Simulation summary

Task: estimate the PET-MAD-S 1.6 (machine-learned potential) result for the I<sub>Te</sub> defect in Sn<sub>4</sub>Sb<sub>3</sub>Te (Cmmm, orthorhombic) (1 in 4).
Answer: ΔE<sub>sub</sub> -0.25 eV

Q: What does PBEsol give for the Sb<sub>Cd</sub> defect in CdZn<sub>4</sub>SeTe<sub>4</sub> (Cm, monoclinic) (1 in 5)?
A: The ΔE<sub>sub</sub> is 2.43 eV.

Task: estimate the r²SCAN result for the Re<sub>Si</sub> defect in CZSiS (Pmn2<sub>1</sub>, orthorhombic) (1 in 4).
Answer: ΔE<sub>sub</sub> 2.62 eV

Task: estimate the r2SCAN-L result for Ta substituting for Sc in Sc2Pd4ZnIn (R-3m) (1 in 8) (remark: doubtful: it includes the strain energy of another functional's geometry).
Answer: ΔE<sub>sub</sub> 1.91 eV

Task: estimate the MACE-MPA-0 (machine-learned potential) result for the Zr<sub>Sn</sub> defect in copper zinc tin sulphide (I-42m, tetragonal) (1 in 4).
Answer: ΔE<sub>sub</sub> -2.66 eV

Q: What does PBEsol give for the Zn<sub>Pd</sub> defect (site 2 of 4) in PtPd<sub>9</sub>Bi<sub>2</sub> (P4/mmm, tetragonal) (1 in 18)?
A: The ΔE<sub>sub</sub> is -0.29 eV.

Task: estimate the PBEsol result for Sc substituting for Ta (site 1 of 2) in TiTa2NbC4 (P4mm) (1 in 8) (remark: doubtful).
Answer: ΔE<sub>sub</sub> -0.44 eV

Q: What does r2SCAN+rVV10 give for the N<sub>P</sub> defect in In<sub>6</sub>PAs<sub>2</sub>Sb<sub>3</sub> (P3m1, trigonal) (1 in 4)?
A: The ΔE<sub>sub</sub> is 2.03 eV.

Q: What does PBEsol give for the Ta<sub>Zr</sub> defect in Sr<sub>2</sub>ZrPbO<sub>6</sub> (P2<sub>1</sub>/c, monoclinic) (1 in 4) (remark: doubtful: the cell isn't fully relaxed)?
A: The ΔE<sub>sub</sub> is 0.99 eV.

Task: estimate the r²SCAN result for the Ca<sub>Ba</sub> defect in BaMgSnAs<sub>2</sub> (Cc, monoclinic) (1 in 6) (remark: doubtful: it includes the strain energy of another functional's geometry).
Answer: ΔE<sub>sub</sub> 0.73 eV

Q: What does r²SCAN give for the Ge<sub>Sb</sub> defect in LaSn<sub>2</sub>Sb (P4/mmm, tetragonal) (1 in 8)?
A: The ΔE<sub>sub</sub> is 0.52 eV.

Task: estimate the PBEsol result for the Sn<sub>Ti</sub> defect (site 1 of 4) in Ti<sub>4</sub>VC<sub>2</sub>N<sub>3</sub> (R3m, rhombohedral) (1 in 16).
Answer: ΔE<sub>sub</sub> 6.78 eV

Q: What does MACE-MPA-0+D3(BJ) (machine-learned potential) give for the S<sub>O</sub> defect in ferroelectric lithium metaniobate (1 in 24)?
A: The ΔE<sub>sub</sub> is 3.42 eV.

Q: What does LDA give for the Pb<sub>Mo</sub> defect (site 2 of 2) in molybdenum mononitride (P6<sub>3</sub>/mmc, hexagonal) (1 in 16) (remark: doubtful: it includes the strain energy of another functional's geometry)?
A: The ΔE<sub>sub</sub> is 6.72 eV.

Q: What does PET-OMat-S (machine-learned potential) give for Al substituting for Sn (3-fold site) in Sr3Zn2Sn4 (C2/m) (1 in 12)?
A: The ΔE<sub>sub</sub> is 0.62 eV.

Q: What does r²SCAN give for the Br<sub>Te</sub> defect in Cu<sub>2</sub>CdSiS<sub>2</sub>Te<sub>2</sub> (C2, monoclinic) (1 in 8)?
A: The ΔE<sub>sub</sub> is 0.66 eV.

Q: What does PBEsol give for the Si<sub>As</sub> defect in Li<sub>4</sub>BaAs<sub>2</sub> (R-3m, rhombohedral) (1 in 14)?
A: The ΔE<sub>sub</sub> is 2.65 eV.

Q: What does PBEsol give for the P<sub>S</sub> defect in CdHg<sub>2</sub>S<sub>2</sub>Se (Cmc2<sub>1</sub>, orthorhombic) (1 in 12)?
A: The ΔE<sub>sub</sub> is 1.51 eV.

Task: estimate the r2SCAN+SOC result for S substituting for Te (site 1 of 2) in La8PtAs3Te4 (R-3m) (1 in 8) (remark: doubtful: it includes the strain energy of another functional's geometry).
Answer: ΔE<sub>sub</sub> -0.51 eV

Task: estimate the PET-OMat-S (machine-learned potential) result for the Hg<sub>In</sub> defect in AuInSn (F-43m, cubic) (1 in 8).
Answer: ΔE<sub>sub</sub> 0.17 eV

Task: estimate the HSE06 result for the Pt<sub>Cu</sub> defect in Pd<sub>3</sub>CuGa<sub>2</sub> (P4/mmm, tetragonal) (1 in 4).
Answer: ΔE<sub>sub</sub> 0.11 eV

Q: What does PBEsol give for the Au<sub>Ag</sub> defect (4-fold site) in LaAg<sub>2</sub>Al<sub>2</sub> (Cmme, orthorhombic) (1 in 12)?
A: The ΔE<sub>sub</sub> is -0.91 eV.

Q: What does rSCAN give for the In<sub>Al</sub> defect (site 1 of 3) in MgAl<sub>6</sub>HfN<sub>8</sub> (C2/m, monoclinic) (1 in 12) (remark: doubtful: it includes the strain energy of another functional's geometry)?
A: The ΔE<sub>sub</sub> is 4.75 eV.

Q: What does r2SCAN+SOC give for Sb substituting for Mo in γ-MoC (P-6m2) (1 in 18) (remark: doubtful: it includes the strain energy of another functional's geometry)?
A: The ΔE<sub>sub</sub> is 5.95 eV.